NpF4 (space group C2/c)
functional: r2SCAN+U
volume: 15.3 Å³/atom

Ag2CuGeTe4 (space group I-4)
functional: r2SCAN+rVV10
volume: 28.8 Å³/atom

Li3Tb2YSe6 (space group C2/m)
functional: r2SCAN meta-GGA
distance to the next valence band: 0.05 eV

ScOF (space group P41212)
functional: r2SCAN meta-GGA
mean electron effective mass: 1.90 m_e

BaMgSnSb2 (space group Cmc2_1)
functional: r2SCAN+rVV10
remark: metallic, and in good metals electrons carry most of the heat
bulk over shear modulus: 1.72
longitudinal sound speed: 3.36 km/s
transverse sound speed: 1.92 km/s
mean sound speed: 2.14 km/s
Debye temperature: 199 K
minimum lattice thermal conductivity: 0.39 W/(m K)

KFeHfS3 (space group P2_1/m)
functional: r2SCAN with spin–orbit coupling
magnetic anisotropy constant: 0.068 MJ/m³
magnetic anisotropy energy: 0.056 meV per magnetic atom

Zr5NiSb3 (11-20) (space group P6_3/mcm), Zr-terminated, with 2 Sb beneath
functional: r2SCAN meta-GGA
work function: 4.04 eV

Cs2IrTe3O12 (space group C2/m)
functional: r2SCAN shifted to the HSE06 gap
calculated onset above band gap: 0.26 eV
onset of direct absorption at 10 per μm: 1.75 eV
direct absorption at 589 nm: 3.0 per μm
efficiency of an ideal solar cell 0.5 μm thick by direct absorption: 23.3 %

Ba2ZnSe3 (space group Pnma), temperature: 300 K
functional: r2SCAN+rVV10
lattice thermal conductivity (a): 1.2 W/(m K)
lattice thermal conductivity (b): 2.1 W/(m K)
lattice thermal conductivity (c): 1.2 W/(m K)

Au8AgIn2 (space group Immm)
functional: PET-MAD-S 1.6 (machine-learned potential)
volume: 19.2 Å³/atom

FePd5As (space group P4/mmm)
functional: r2SCAN with spin–orbit coupling
orbital moments (spins along a, Fe): 0.050 μB

Cu2Ga2STe3 (space group C2), +2% biaxial strain in the (001) plane
functional: GGA-PBEsol
lowest optical phonon at the zone centre (negative if imaginary): 61.39 cm⁻¹